At the DFT (PBEsol) level, Bi$_3$SbO$_8$ [P$\bar{1}$] shows a unit cell volume (Z = 1) of 162.9 Å³.